With r²SCAN, we obtain for Pt2Cu in #62 an E_hull of 27 meV atom⁻¹, a cohesion energy of 5.21 eV/atom, a D(EF) of 0.75 per eV per atom, a bare linear specific-heat coefficient γb of 5.34 mJ/(mol K²), a theoretical density of 17.67 g cm⁻³ and a formation energy E_f calculated with spin–orbit coupling (SOC) of -0.119 eV/atom.
With r2SCAN+rVV10, we obtain for Y3SbP in Pnma an E_hull of 42 meV atom⁻¹, a cohesion energy of 5.20 eV/atom, a D(EF) of 0.55 per eV per atom, a bare linear specific-heat coefficient γb of 6.50 mJ/(mol K²), a theoretical density of 5.39 g cm⁻³ and a formation energy E_f calculated with spin–orbit coupling (SOC) of -1.327 eV/atom.
Calculations on HfZrN in P3m1 with r²SCAN yield an E_hull of 20 meV atom⁻¹, a cohesion energy of 6.96 eV/atom, a D(EF) of 0.82 per eV per atom, a bare linear specific-heat coefficient γb of 5.76 mJ/(mol K²), a theoretical density of 9.85 g cm⁻³ and a formation energy E_f calculated with spin–orbit coupling (SOC) of -1.352 eV/atom.
Calculations on Ni4Cu in #139 with PBEsol+DMFT yield an electronic specific heat coefficient Cel/T of 86.55 mJ/(mol K²).
Calculations on Th3AsN3 in R3m with r2SCAN, harmonic yield a r2SCAN ratio of the top to the bottom of the first phonon gap (1 if gapless) of 1.06, a zero-point energy (r2SCAN) of 45.0 meV atom⁻¹ and a r2SCAN vibrational entropy at 298 K of 200.2 J/(mol K).
With r²SCAN, we obtain for In4Sn in #12 a cohesion energy of 2.52 eV/atom, a D(EF) of 0.44 per eV per atom, a bare linear specific-heat coefficient γb of 5.15 mJ/(mol K²), a theoretical density of 7.23 g cm⁻³ and a formation energy E_f calculated with spin–orbit coupling (SOC) of 0.048 eV/atom.
Calculations on MgZnS2 in #8 with r²SCAN yield a phonon contribution to the entropy (T = 50 K) of 10.0 J/(mol K), a phonon contribution to the entropy (T = 100 K) of 32.4 J/(mol K), a phonon contribution to the entropy (T = 200 K) of 76.0 J/(mol K), a phonon contribution to the entropy (T = 298 K) of 109.6 J/(mol K), a phonon contribution to the entropy (T = 600 K) of 174.8 J/(mol K) and a phonon contribution to the entropy (T = 1000 K) of 224.8 J/(mol K).
With r²SCAN, we obtain for CaScAs in #139 an E_hull of 14 meV atom⁻¹, a cohesion energy of 4.12 eV/atom, a D(EF) of 0.47 per eV per atom, a bare linear specific-heat coefficient γb of 3.33 mJ/(mol K²) and a theoretical density of 3.72 g cm⁻³.